1. Co3Zn5 (space group Cmmm): r2SCAN+DMFT at 600 K with a fixed double counting (remark: with mostly assumed scattering) paramagnetic DMFT electronic thermal conductivity at 600 K 30.3 W m⁻¹ K⁻¹
2. Fe4Ni5 (space group I4/mmm), j: 0.3, double counting: fixed, bands: r2scan, kelvin: 600: r2SCAN+DMFT at 600 K with J = 0.3 eV and a fixed double counting (remark: with mostly assumed scattering) paramagnetic DMFT electronic thermal conductivity at 600 K 32.3 W m⁻¹ K⁻¹